DFT results

## monoclinic YScO₂Se (P2₁/m, no. 11)
r2SCAN results
elastic constant (C44): 72.8 GPa
elastic constant (C55): 40.2 GPa
elastic constant (C66): 18.5 GPa
elastic constant (C15): 24.4 GPa
elastic constant (C25): 16.3 GPa
elastic constant (C35): 0.8 GPa

## SrO3 (Aea2)
r2SCAN results
elastic constant (C11): 74.3 GPa
elastic constant (C12): 72.7 GPa
elastic constant (C13): 43.9 GPa
elastic constant (C22): 110 GPa
elastic constant (C23): 57.4 GPa
elastic constant (C33): 89.6 GPa